Calculated properties

InCl [Cmcm] ((001)-plane biaxial strain: -0.75%) was studied in PBEsol, where its lowest optical phonon at the zone centre (negative if imaginary) equals 24.52 cm⁻¹. Within PBEsol, TaPt2 [Immm] (pressurized to 12 GPa) is found to have a lowest optical phonon at the zone centre (negative if imaginary) of 119.3 cm⁻¹. Within PBEsol, BaSr2InO [P4/mmm] is found to have a lowest optical phonon at the zone centre (negative if imaginary) of 64.88 cm⁻¹. SnSi2Ge3 [Cm] ((001)-plane biaxial strain: +2%) was studied in r²SCAN, where its lowest optical phonon at the zone centre (negative if imaginary) equals 75.03 cm⁻¹.